DFT results

Pu-In-Ga compound Pu2InGa (P4/mmm, no. 123)
functional: r²SCAN
remark: doubtful: it relaxed to a cell whose proportions differ from the given one's by over 8%
net moment per formula unit: 0.00 μB

BaZrSeS2 (Pnma, no. 62)
functional: r²SCAN+rVV10
net moment per formula unit: 0.00 μB

TlAgI2 (thallium silver iodide) (I4/mcm, no. 140)
functional: r²SCAN+rVV10
net moment per formula unit: 0.00 μB

Bi2Mn2O3Se2 (I4/mmm)
functional: HSE
remark: not the ground state
net moment per formula unit: 10.00 μB